With r²SCAN+rVV10, we obtain for La3YSb4Te4 (Pm) a principal component of the electric field gradient at the antimony nucleus of -45.73 10²¹ V/m², an asymmetry parameter of the electric field gradient at the antimony site of 0.11 and a highest nuclear quadrupole resonance frequency of ¹²¹Sb of 179.7 MHz.